Computed values

Calculations on V$_5$Si in Cmmm, orthorhombic with GGA-PBEsol yield a volumetric mass density of 6.13 g/cm^3, a formation energy ΔE$_{cp}$ relative to the most competing phases of 84 meV/atom and a N(E$_F$) of 0.92 per eV per atom.
With r²SCAN+rVV10, we obtain for C$_3$H$_5$Cl$_3$MnN$_2$ in C2/c, monoclinic an electron effective mass of 10.00 m_0.
With r²SCAN, we obtain for the CuAu$_6$Al$_2$(010) surface in Fmmm, orthorhombic a H adsorption energy (r2SCAN) of 0.27 eV, an E$_{ads}$ of CO (r2SCAN) of -0.46 eV and a r2SCAN adsorption energy of H relative to that of CO of 0.73 eV.
Calculations on MgPd3Zn3 in R-3m with r²SCAN yield a real part of the dielectric function at 633 nm of -13 and an imaginary relative permittivity (2nk) at 633 nm of 8.6.
With r²SCAN+rVV10, we obtain for a-Ge$_{46}$Se$_{49}$Te$_5$ (remark: a learned potential made the glass; this method failed its lab check; its conductivities tend to be low) a κ$_{AF}$ at 600 K of 0.190 W/(m·K).
With r²SCAN+rVV10, we obtain for Cs$_5$Br$_2$Cl$_3$ in C2/m, monoclinic a calculated VBM–CBM gap of 5.01 eV.
Calculations on ScMoB$_3$ in Cmcm, orthorhombic with r²SCAN yield an electric field gradient (EFG) V$_{zz}$ at scandium nuclei of 0.99 ×10²¹ V/m², a scandium electric field gradient (EFG) asymmetry parameter of 0.31, a modulus of the scandium nuclear quadrupole coupling e²Qq/h of 5.25 MHz, a position of the highest-frequency peak in the scandium NQR spectrum of 1.11 MHz, an electric field gradient (EFG) V$_{zz}$ at molybdenum nuclei of 8.64 ×10²¹ V/m² and a molybdenum electric field gradient (EFG) asymmetry parameter of 0.72.
Calculations on Hf$_\text{La}$–V$_\text{La}$ in hexagonal lanthanum oxide with r²SCAN yield an E(1+/0) - E$_{VBM}$ of 0.08 eV and an E(0/2-) - E$_{VBM}$ of 0.83 eV.